r2SCAN predicts that Hf4N2Pt in Cmcm, No. 63 has a permittivity at 633 nm (ε1) of 0.43 and a permittivity at 633 nm (ε2) of 15.
r2SCAN predicts that O8PtS2Sr in C2/m, No. 12 has a nearest neighbours (S–O) of 1.44 Å, a nearest neighbours (Pt–O) of 2.02 Å and a nearest neighbours (Sr–O) of 2.54 Å.
r²SCAN+U predicts that RbK2GdCr2O8 in C2 has a net magnetic moment of 0.6 μB/atom.
r²SCAN with HSE06 band edges gives Sb on the Sn site in P4SiSnZn2 in I-4, No. 82 an emission width at 300 K (hole capture at charge 0) of 0.28 eV.
r2SCAN predicts that Dy3GaS6 in Cmc21, No. 36 (at 600 kelvin) has a lattice thermal conductivity (a) of 1.8 W/(m K), a lattice thermal conductivity (b) of 1.4 W/(m K) and a lattice thermal conductivity (c) of 1.9 W/(m K).
r2SCAN predicts that Al2GaLa4O12Sc in R-3, No. 148 has an electronic permittivity of 4.53, a lowest optical vibration at Γ of 25 cm⁻¹, a highest vibration at Γ, with the longitudinal shift of 757 cm⁻¹ and a mean frequency of the polar vibrations of 164 cm⁻¹.
SOGGA11 gives AgLiP2Sr2 in P-6m2, No. 187 a bulk modulus of 46 GPa.
HSE12s predicts that LaLiSTe in R-3m, No. 166 (+1.5% biaxial strain in (10-10), no Poisson relaxation) has a lowest optical phonon at the zone centre (negative if imaginary) of 53.29 cm⁻¹.
r2SCAN predicts that CrTa4 in I4/m, No. 87 (remark: metallic, and in good metals electrons carry most of the heat) has a bulk over shear modulus of 3.59, a longitudinal sound speed of 4.33 km/s, a transverse sound speed of 1.95 km/s, a mean sound speed of 2.20 km/s, a Debye temperature of 256 K and a minimum lattice thermal conductivity of 0.70 W/(m K).
PET-MAD-S 1.6 (machine-learned potential) gives Br4KPdRb in Pmmm, No. 47 a volume of 36 Å³/atom.
r2SCAN predicts that AgBaGe2In in I-4m2, No. 119 has a resistivity times mean free path along worst axis of 40.7 ×10⁻¹⁶ Ω m².
LDA gives In2OSc4 in I4/mmm, No. 139 a density of states within about 0.2 eV of the Fermi level of 0.597 states/eV per atom.